Calculations on HfLi3CuZn in R3m with r2SCAN meta-GGA yield a lowest optical phonon at the zone centre (negative if imaginary) of 93.15 cm⁻¹.

Calculations on cubic double perovskite Ba2MgWO6 with r2SCAN meta-GGA yield a lowest optical phonon at the zone centre (negative if imaginary) of 122.5 cm⁻¹, a mean electronic relative permittivity of 4.223, a long-wavelength refractive index (mean over directions) of 2.055 and a birefringence (extraordinary less ordinary index) of 0.000.